Formula, Symmetry, Functional, Result
MgZrRhIr, F-43m, DFT-r2SCAN, bulk elastic modulus 178 GPa
HfZr2Fe2Pd2As4, Pm, DFT-r2SCAN, Zr-site μ_spin magnitude (incl. SOC) 0.13 Bohr magnetons; Fe-site μ_spin magnitude (incl. SOC) 2.48 Bohr magnetons; total spin moment (SOC included) 4.13 μB per formula unit